DFT results

When barium selenite (BaSeO3) (space group P21/c) is calculated with r2SCAN shifted to the HSE06 gap, the optical absorption edge at 1 μm⁻¹ (direct transitions only) is 5.62 eV, the computed absorption onset energy minus bandgap is 0.02 eV, the optical absorption edge at 10 μm⁻¹ (direct transitions only) is 6.08 eV, the α at 589 nm (direct transitions only) is 0.00 per μm and the photovoltaic efficiency limit of a 0.5 μm film from direct optical transitions is 0.0 %.
When Hf2AlN MAX phase is calculated with DFT-PBEsol, the DOS within ~0.2 eV of EF is 0.344 states/eV per atom, the shear modulus (VRH average) is 115.0 GPa, the Young's modulus (Voigt–Reuss–Hill average) is 279.6 GPa, the elastic stiffness constant C11 is 314.0 GPa, the elastic stiffness constant C12 is 82.62 GPa and the elastic stiffness constant C13 is 102.4 GPa.
We ran r2SCAN+rVV10 on a-Si14.2Al8.9Ge7.8B4.6O64.4 (remark: a learned potential made the glass; the cells have voids) and found that its constant-volume specific heat (harmonic approximation, 100 K) is 0.256 J/g·K, its constant-volume specific heat (harmonic approximation, 150 K) is 0.392 J/g·K, its constant-volume specific heat (harmonic approximation, 200 K) is 0.505 J/g·K, its constant-volume specific heat (harmonic approximation, 250 K) is 0.599 J/g·K, its constant-volume specific heat (harmonic approximation, 300 K) is 0.677 J/g·K and its constant-volume specific heat (harmonic approximation, 400 K) is 0.794 J/g·K.
We ran DFT-r2SCAN on HfPt2Zn2 (space group Fddd) and found that its principal component of the electric field gradient at the hafnium site is 33.3 ×10²¹ V/m², its Hf quadrupolar asymmetry parameter ηQ is 0.24, its Hf quadrupolar coupling magnitude is 2712 MHz, its highest zero-field quadrupole resonance frequency of the Hf nuclei is 578 MHz, its principal component of the electric field gradient at the zinc site is -6.53 ×10²¹ V/m² and its Zn quadrupolar asymmetry parameter ηQ is 0.14.
We ran DFT-HSE06 on NaFe2Br8 (space group P-1) and found that its computed VBM–CBM gap is 1.5 eV.
When BaCu2V2O8 (space group I-42d) is calculated with DFT-r2SCAN, the B/G is 1.70, the longitudinal wave velocity is 4.90 km/s, the shear wave velocity is 2.81 km/s, the mean sound speed is 3.12 km/s, the Debye temperature is 397 K and the lower limit of lattice thermal conductivity is 1.1 W/m·K.
When YPtCu (space group Cmcm) is calculated with DFT-r2SCAN, the formation energy from the elements is -0.9 eV/atom.
When Ca2ZnO3 (space group Cmc21) is calculated with DFT-r2SCAN, the B/G is 3.12, the longitudinal wave velocity is 6.30 km/s, the shear wave velocity is 2.98 km/s, the mean sound speed is 3.36 km/s, the Debye temperature is 408 K and the lower limit of lattice thermal conductivity is 1.1 W/m·K.
When RbYCdCl6 (space group P-31c) is calculated with r2SCAN+rVV10 shifted to the HSE06 gap, the long-wavelength index of refraction is 1.67, the electronic dielectric constant is 2.78, the RI at 589 nm is 1.69, the long-wavelength refractive-index anisotropy is 0.014, the birefringence value (Δn) at λ = 589 nm is 0.016 and the Abbe's number is 40.
When Rb2Ni3Se4 (space group Fddd) is calculated with DFT-r2SCAN, the average electron effective mass is 1.20 m₀.
When IrO2 on CdS(0001) is calculated with r2SCAN with HSE06 band edges (remark: this method failed a lab check: a barrier's change between two contacts on one III–V crystal; this method failed a lab check: a barrier's change between two nitrides or other such compounds on Si or Ge), the n-SBH is 0.89 eV and the p-SBH is 1.28 eV.
We ran DFT-r2SCAN on monoclinic Cu2GeS3 (space group Cc) (-0.75% biaxial strain in the (001) plane) and found that its lowest optical phonon frequency at Γ (imaginary shown as negative) is 68.24 cm^-1.
We ran r2SCAN+rVV10+SOC on Nb3Ru4Ti (space group I4/mmm) and found that its volume per atom is 15 Å^3/atom.
When Ag2HgSiTe4 (space group I-42m) is calculated with r2SCAN+rVV10, the average electron effective mass is 0.06 m₀.
When SmRh3 (space group P63/mmc) is calculated with DFT-r2SCAN, the real part of the dielectric function at 633 nm is -11 and the ε2 at 633 nm is 31.
When FrSrF3 (space group Pm-3m) is calculated with HSE06+BSE, the lowest direct exciton binding energy is 1.086 eV, the photon energy of the first optically allowed exciton resonance is 7.026 eV and the index of refraction n at a wavelength of 589 nm accounting for electron-hole attraction is 1.578.
When Ca4AgIn (space group P21/m) is calculated with DFT-r2SCAN, the Ag 4d electron count per atom (filled states) is 9.9, the Ag 4d-band center vs. EF (occupied states) is -5.06 eV, the In 5s electron count per atom (filled states) is 1.7, the In 5s-band center vs. EF (occupied states) is -5.11 eV, the In 5p electron count per atom (filled states) is 3.7 and the In 5p-band center vs. EF (occupied states) is -1.07 eV.
We ran r2SCAN+DMFT at 600 K with a fixed double counting, paramagnetic on TiPt6Cu5 (space group Cmmm) and found that its PM-state E_gap (DMFT) is 0.0 eV, its correlation-induced mass enhancement calculated with DMFT is 1.00, its DMFT electronic specific heat coefficient per formula unit is 10.0 mJ/(mol K²), its maximum root-mean-square z component of the instantaneous local moment in DMFT is 1.51 μ_B and its largest persistent on-site moment along one axis in the paramagnetic DMFT solution is 0.00 μ_B.
When clinopyroxene magnesium metagermanate(130) is calculated with DFT-r2SCAN, the specific surface energy is 1.1 J/m^2.
We ran r2SCAN+rVV10 on LiMg4GaO6 (space group Cmmm) and found that its formation energy from the elements is -2.7 eV/atom.
We ran DFT-r2SCAN on BaB4Se7 (space group Pmn21) (at 300 K) and found that its lattice thermal conductivity is 3.5 W/m·K, its lattice contribution to thermal conductivity in the isotopically pure limit is 3.7 W/m·K, its lattice thermal conductivity of a polycrystal with 100 nm grains is 2.3 W/m·K, its lattice thermal diffusivity (D_lat) is 2.0 mm²/s, its isochoric volumetric heat capacity is 1.71 MJ/(m³ K) and its heat-capacity-weighted relative anharmonic linewidth (% of phonon frequency) is 0.85.
We ran r2SCAN+rVV10 on C8H12CuN18O6 (space group P-1) and found that its hole mass along an axis tilted 10° from [10−1] is 42 m₀.
When p-type carriers in Ba3Te2Se (space group Immm) is calculated with HSE06 + SOC, the Seebeck coefficient at 900 K and a carrier concentration of 1e+18 cm⁻³ is 660 uV/K, the Seebeck coefficient at 900 K and a carrier concentration of 1e+19 cm⁻³ is 463 uV/K, the Seebeck coefficient at 900 K and a carrier concentration of 1e+20 cm⁻³ is 273 uV/K and the Seebeck coefficient at 900 K and a carrier concentration of 1e+21 cm⁻³ is 117 uV/K.
We ran dielectric-dependent PBE0 on the a-Ge0.7Zr0.3O2/4H-SiC interface (remark: a learned potential made the glass) and found that its computed insulator band gap is 6.34 eV.
We ran DFT-r2SCAN on K3Ge(OH)S3·H2O (space group P-1) and found that its hull distance is 0.0 meV/atom, its E_coh per atom is 3.57 eV/atom and its ρ is 2.30 g cm⁻³. Experiment gives K3GeS3(OH)(H2O) (triclinic) a density of 2.306 g/cm³ (203 K, calculated from X-ray cell).
We ran DFT-r2SCAN on 5H-CaAlSi and found that its vibrational free energy F_vib at T = 50 K is 41 meV/atom, its vibrational free energy F_vib at T = 100 K is 38 meV/atom, its vibrational free energy F_vib at T = 200 K is 24 meV/atom, its vibrational free energy F_vib at T = 298 K is -1 meV/atom, its vibrational free energy F_vib at T = 600 K is -117 meV/atom and its vibrational free energy F_vib at T = 1000 K is -330 meV/atom.
We ran HSE06+D3 on AuS2Br (space group C2221) and found that its a is 8.380 Å, its b-axis length is 11.62 Å, its unit-cell parameter c is 4.436 Å, its ρ is 5.245 g cm⁻³ and its mean nearest-neighbor separation is 2.191 Å.
We ran DFT-r2SCAN on the (11-20) surface of KZnBe3F9 (space group P-6c2) (ending in F over half a plane of Be2F4, F, Be and 4 F) and found that its vertical relaxation of surface fluorine (negative towards the centre of the slab) is 0.75 Å.
We ran DFT-r2SCAN on Mg3Ni2Cu (space group Cmmm) and found that its ε2 at 0.5 eV excluding the intraband (Drude) term is 69, its ε2 at 0.75 eV excluding the intraband (Drude) term is 27, its ε2 at 1 eV excluding the intraband (Drude) term is 19, its ε2 at 1.25 eV excluding the intraband (Drude) term is 15, its ε2 at 1.5 eV excluding the intraband (Drude) term is 14 and its ε2 at 2 eV excluding the intraband (Drude) term is 15.
When La3Y3InGa2Ge3 (space group C2) is calculated with MACE-MPA-0 (machine-learned potential), the formation energy from the elements is -0.7 eV/atom.
We ran r2SCAN+U on Pb2MoO4 (space group P21/c) and found that its largest atomic magnetic moment is 1.09 μ_B, its magnetisation μ0M is 0.00 T and its energy change from FM to the most stable non-FM ordering is -2 meV per magnetic atom.
When Mg2NiGaO6 (space group R3) ((0001) biaxial strain, ε = +0.5%) is calculated with DFT-r2SCAN, the volume per atom is 10 Å^3/atom.